DFT results

Compound & Symmetry & System & Method & Result & experiment \\
\hline
ScFe$_{2}$SiC & Cmcm, No. 63 & - & r2SCAN meta-GGA & elastic shear modulus 76.9 GPa; elastic modulus (E) 198 GPa; Poisson ratio 0.29; ρ 5.27 g/cm3; inverse volume compressibility 154 GPa; universal anisotropic index 0.58 & - \\
DyInI$_{3}$Br & P2$_{1}$/c, No. 14 & - & r²SCAN+rVV10 & elastic shear modulus 6 GPa; elastic modulus (E) 15.7 GPa & - \\
BaSrZnN$_{2}$ & I4mm, No. 107 & - & r2SCAN meta-GGA & elastic shear modulus 28.9 GPa; elastic modulus (E) 75.3 GPa; Poisson ratio 0.30; ρ 5.07 g/cm3; inverse volume compressibility 62.3 GPa; universal anisotropic index 0.91 & - \\
Hf$_{2}$CoCuGe$_{2}$ & Pmc2$_{1}$, No. 26 & NM calculation & r2SCAN meta-GGA & elastic shear modulus 89.8 GPa; elastic modulus (E) 228 GPa & - \\
Sr$_{3}$Si$_{5}$ & Cmcm, No. 63 & - & r2SCAN meta-GGA & elastic shear modulus 33.1 GPa; elastic modulus (E) 80.4 GPa; Poisson ratio 0.21; ρ 3.42 g/cm3; inverse volume compressibility 46.7 GPa; universal anisotropic index 0.09 & - \\
CaCu$_{2}$O$_{2}$ & I4$_{1}$/amd, No. 141 & - & r2SCAN meta-GGA & elastic shear modulus 30.9 GPa; elastic modulus (E) 83.4 GPa; Poisson ratio 0.35; ρ 5.07 g/cm3; inverse volume compressibility 78.4 GPa; universal anisotropic index 0.97 & - \\
Rh3Si & I4/mcm & - & r2SCAN meta-GGA & elastic shear modulus 88.8 GPa; elastic modulus (E) 238 GPa; Poisson ratio 0.34; ρ 10.5 g/cm3; inverse volume compressibility 250 GPa & - \\
tetragonal Nd$_{2}$MoO$_{6}$ & I4$_{1}$/acd, No. 142 & - & r2SCAN meta-GGA & elastic shear modulus 51.4 GPa; elastic modulus (E) 134 GPa; Poisson ratio 0.30; ρ 6.21 g/cm3; inverse volume compressibility 113 GPa; universal anisotropic index 0.13 & - \\
sudovikovite (PtSe$_{2}$) & - & - & r²SCAN+D4 & elastic shear modulus 28 GPa; elastic modulus (E) 68 GPa & - \\
Cr3BC & Pnma & - & r2SCAN meta-GGA & elastic shear modulus 138 GPa; elastic modulus (E) 335 GPa & - \\
C$_{8}$H$_{3}$BrO$_{4}$Zn & P2$_{1}$/c, No. 14 & - & r²SCAN+rVV10 & elastic shear modulus 8.6 GPa; elastic modulus (E) 21.8 GPa; Poisson ratio 0.26; ρ 2.52 g/cm3; inverse volume compressibility 14.4 GPa; universal anisotropic index 4.0 & - \\
Sr$_{4}$La$_{4}$Al$_{5}$TaSi$_{2}$O$_{24}$ & P-42m, No. 111 & - & r2SCAN meta-GGA & elastic shear modulus 133 GPa; elastic modulus (E) 327 GPa & - \\
ScPtCuAl & F-43m, No. 216 & - & r2SCAN meta-GGA & elastic shear modulus 41.2 GPa; elastic modulus (E) 113 GPa; Poisson ratio 0.37; ρ 8.93 g/cm3; inverse volume compressibility 145 GPa; universal anisotropic index 0.67 & - \\
LaBi2O4Br & P21/c & - & r2SCAN meta-GGA & elastic shear modulus 28 GPa; elastic modulus (E) 72 GPa & - \\
Sc$_{5}$Ni$_{4}$Zn & P4/mmm, No. 123 & - & r2SCAN meta-GGA & elastic shear modulus 44.4 GPa; elastic modulus (E) 117 GPa; Poisson ratio 0.32; ρ 5.40 g/cm3; inverse volume compressibility 107 GPa; universal anisotropic index 0.22 & - \\
Sr$_{3}$Mg$_{4}$Ge$_{4}$ & Immm, No. 71 & - & r2SCAN meta-GGA & elastic shear modulus 40.1 GPa; elastic modulus (E) 94.3 GPa; Poisson ratio 0.18; ρ 4.05 g/cm3; inverse volume compressibility 48.2 GPa; universal anisotropic index 0.23 & - \\
ZrCuSi$_{2}$ & P4/nmm, No. 129 & - & r2SCAN meta-GGA & elastic shear modulus 92.7 GPa; elastic modulus (E) 227 GPa; Poisson ratio 0.22; ρ 5.66 g/cm3; inverse volume compressibility 136 GPa; universal anisotropic index 0.45 & - \\
AgCu$_{2}$PS$_{4}$ & I-42m, No. 121 & - & r2SCAN meta-GGA & elastic shear modulus 25.6 GPa; elastic modulus (E) 69.2 GPa; Poisson ratio 0.35; ρ 4.44 g/cm3; inverse volume compressibility 78.1 GPa; universal anisotropic index 0.69 & - \\
Ca3GaN3 & P21/c & - & r2SCAN meta-GGA & elastic shear modulus 48 GPa; elastic modulus (E) 124 GPa & - \\
AgIn & Pmmn, No. 59 & - & r2SCAN meta-GGA & elastic shear modulus 10.1 GPa; elastic modulus (E) 28.8 GPa; Poisson ratio 0.43; ρ 8.99 g/cm3; inverse volume compressibility 66.2 GPa; universal anisotropic index 7.3 & - \\
Ti4WIr3 & I4/mmm & - & r2SCAN meta-GGA & elastic shear modulus 84.1 GPa; elastic modulus (E) 225 GPa; Poisson ratio 0.34; ρ 13.2 g/cm3; inverse volume compressibility 234 GPa; universal anisotropic index 1.1 & - \\
BiB4O6(OH)3 & P-1 & - & r²SCAN+rVV10 & elastic shear modulus 25.8 GPa; elastic modulus (E) 64.9 GPa; Poisson ratio 0.26; ρ 3.91 g/cm3; inverse volume compressibility 36.5 GPa; universal anisotropic index 3.1 & - \\
K4Ta3NbO12 & R-3m & - & r2SCAN meta-GGA & elastic shear modulus 132 GPa; elastic modulus (E) 327 GPa & - \\
Ba2CuScO4 & P4/mmm & - & r2SCAN meta-GGA & elastic shear modulus 39 GPa; elastic modulus (E) 103 GPa & - \\
Bi$_{2}$Po$_{2}$Te & R3m, No. 160 & - & r²SCAN+rVV10 & elastic shear modulus 19 GPa; elastic modulus (E) 48 GPa & - \\
AgZn$_{6}$Al & P4/mmm, No. 123 & - & r2SCAN meta-GGA & elastic shear modulus 27.7 GPa; elastic modulus (E) 75.4 GPa; Poisson ratio 0.36; ρ 7.38 g/cm3; inverse volume compressibility 91.9 GPa; universal anisotropic index 0.46 & - \\
TiB & Cmcm & - & r2SCAN meta-GGA & elastic shear modulus 203 GPa; elastic modulus (E) 463 GPa; Poisson ratio 0.14; ρ 4.60 g/cm3; inverse volume compressibility 215 GPa; universal anisotropic index 0.11 & TiB (Pnma): Young's modulus 371 GPa, density 4.56 g/cm³ \\
LaPdAuGe$_{2}$ & P4/nmm, No. 129 & - & r2SCAN meta-GGA & elastic shear modulus 42.1 GPa; elastic modulus (E) 112 GPa; Poisson ratio 0.33; ρ 9.69 g/cm3; inverse volume compressibility 111 GPa; universal anisotropic index 0.38 & - \\
VPt6Ag & P4/mmm & - & r2SCAN meta-GGA & elastic shear modulus 83.2 GPa; elastic modulus (E) 224 GPa; Poisson ratio 0.34; ρ 18.2 g/cm3; inverse volume compressibility 237 GPa; universal anisotropic index 0.27 & - \\
ordered GaSb$_{0.25}$P$_{0.75}$ & I-42m, No. 121 & - & r²SCAN+rVV10 & elastic shear modulus 51 GPa; elastic modulus (E) 125 GPa & - \\
TaCo$_{5}$ & Cmmm, No. 65 & - & r2SCAN meta-GGA & elastic shear modulus 104 GPa; elastic modulus (E) 271 GPa; Poisson ratio 0.30; ρ 11.3 g/cm3; inverse volume compressibility 228 GPa; universal anisotropic index 1.3 & - \\
VNi7As2 & I4/mmm & - & r2SCAN meta-GGA & elastic shear modulus 67.6 GPa; elastic modulus (E) 181 GPa; Poisson ratio 0.34; ρ 8.26 g/cm3; inverse volume compressibility 185 GPa; universal anisotropic index 1.1 & - \\